Formula & Space group & Case & Theory & Remark & Result \\
\hline
CaGeSeO$_{6}$ & P312 & at 600 K & r2SCAN & - & percentage ratio of third-order to harmonic forces under classical thermal sampling 16; Γ$_{4ph}$ as a percentage of Γ$_{total}$ for heat-carrying phonons 6; percent of lattice heat conduction due to interband phonon tunneling 6 \\
ditellurium pentoxide & P2$_{1}$ & substitutional nitrogen impurity at the oxygen site ($\mathrm{N_{O}}$), site 2a at 0.03 0.65 0.1, in equilibrium with the phases into which the crystal would decompose & r2SCAN with HSE06 band edges & - & formation energy with the Fermi level at midgap 4.70 eV \\
Au$_{3}$In$_{2}$ & P$\bar{3}$m1 & - & r2SCAN & elastically unstable & theoretical density 12.9 g/cm³ \\
Ag$_{2}$CdSiS$_{4}$ & Pmn2$_{1}$ & substitutional strontium impurity at the silver site ($\mathrm{Sr_{Ag}}$), in the growth that favours it most & r2SCAN with HSE06 band edges & further charges may be stable & defect formation energy ΔH$_{D}$,q (q = +1, E$_{F}$ = E$_{V}$) 0.35 eV \\
Ga$_{2}$BiAs & R3m & - & r2SCAN & - & theoretical density 6.446 g/cm³; mean NN distance 2.535 Å; cell length a 4.250 Å; lattice parameter c 20.92 Å; average nearest-neighbor distance at the 4-coordinate Bi site 2.685 Å \\
Y$_{2}$MgSe$_{3}$ & I4/mmm & - & r2SCAN & - & worst-axis resistivity scaling figure of merit ρ$_{0}$ × λ 361 ×10⁻¹⁶ Ω m² \\
Rb$_{3}$LiNp$_{3}$Se$_{8}$ & R$\bar{3}$m & - & r2SCAN+rVV10 & - & E$_{hull}$ 54 meV per atom; cohesive energy 4.26 eV per atom; theoretical density 5.59 g/cm³; SOC-corrected formation energy -1.555 eV per atom \\
Na$_{2}$PbUS$_{4}$ & P2/m & - & r2SCAN & - & number of electrons in occupied 6s states per Pb atom 1.9; VBM-referenced center of mass of the occupied Pb 6s partial DOS -7.11 eV; number of electrons in occupied 6p states per Pb atom 1.5; number of electrons in occupied 6d states per U atom 2.3; number of electrons in occupied 5f states per U atom 2.9; VBM-referenced center of mass of the occupied U 5f partial DOS -0.93 eV \\
Y$_{5}$AgAu$_{2}$ & I4/mcm & - & r2SCAN & - & DOS(E$_{F}$) 0.91 per eV per atom \\
LiIn$_{2}$PaSe$_{4}$ & P2/m & - & r2SCAN+rVV10 shifted to the HSE06 gap & - & static index of refraction (electronic only) 3.05; clamped-ion dielectric permittivity ε(∞) 9.30; real part of the complex refractive index at 589 nm 3.65; long-wavelength birefringence 0.460; 589 nm birefringence 0.594; direct-transition absorption onset at α = 1 × 10⁴ cm⁻¹ 1.71 eV \\
Y$_{2}$SbSe & P4/mmm & - & SCAN & - & volume 27 Å^3/atom \\
GdAlCO & R$\bar{3}$m & - & r2SCAN & - & E$_{hull}$ 32 meV per atom; cohesive energy 6.26 eV per atom; theoretical density 6.39 g/cm³ \\
Cu$_{2}$HgSiS$_{4}$ (010) on Zr$_{2}$N$_{2}$S (0001) & - & - & r2SCAN+rVV10 & - & work of interfacial separation 0.945 J/m2; minimum interfacial distance 1.95 Å; interface dipole (ID) 0.269 eV \\
FePdTeO$_{6}$ & P4$_{2}$nm & - & PBEsol+U & - & clamped-ion dielectric permittivity ε(∞) 12.0; vibrational part of the static dielectric constant 8.72; index of refraction 3.47; birefringence 0.028; reflectivity below the band gap 0.305; clamped-ion polarisability 18.9 Å³ per formula unit \\
ordered Sc$_{0.5}$Al$_{0.5}$N & Pmc2$_{1}$ & hydrogen interstitial ($\mathrm{H_{i}}$), in the growth that favours it most & r2SCAN with HSE06 band edges & - & defect formation energy ΔH$_{D}$,q (q = +1, E$_{F}$ = E$_{V}$) -0.65 eV; defect formation energy ΔH$_{D}$,q (q = -1, E$_{F}$ = E$_{V}$) 4.16 eV \\
K2CuNbSe4 & Fddd & - & HSEsol & - & computed bandgap 2.5 eV \\
Cs2Au2ZrTe4 & C222 & - & r2SCAN+rVV10 & - & DOS effective mass m$_{d}$* of the conduction band 0.66 m₀; electron effective density of states (Nc) at room temperature 1.3e+19 cm^-3; energy offset of the second conduction band from the first 0.59 eV; effective mass of holes 0.93 m₀; effective hole mass for density of states calculations 1.4 m₀; effective density of states for holes at room temperature 4e+19 cm^-3 \\
Mg12RhZn6 & R-3 & - & r2SCAN & - & 450 nm reflectance 78 %; 550 nm reflectance 78 %; 633 nm reflectance 78 %; 650 nm reflectance 78 % \\
BaTiNb$_{2}$O$_{8}$ & C2/m & - & r2SCAN & - & number of electrons in occupied 2p states per O atom 4.9; VBM-referenced center of mass of the occupied O 2p partial DOS -1.77 eV \\
HfNb$_{2}$ & P$\bar{6}$2m & - & HSE06 & doubtful: it includes the strain energy of another functional's geometry & ΔE$_{f}$ 0.3 eV per atom \\
P41212 TeO2(101) on I-42d SiO2(101) & - & - & r2SCAN+rVV10 & - & minimum interfacial distance 1.64 Å \\
Ti$_{5}$Ga$_{3}$ & P6$_{3}$/mcm & (10$\bar{1}$1) surface plane, terminated by Ti over Ga & r2SCAN & - & outward displacement of the outermost Ti atoms relative to the slab centre -0.56 Å \\
CuAu-ordered copper indium sulfide & - & - & r2SCAN & - & specific heat capacity at room temperature 0.382 kJ/(kg K) \\
Y$_{5}$IrAu$_{2}$ & Pbam & - & r2SCAN & - & DOS(E$_{F}$) 0.80 per eV per atom \\